First-principles data

## I₂Sc₄Te₃ (P3̄m1)
r2SCAN, from the Fermi surface results
mean plasma frequency in r2SCAN: 3.19 eV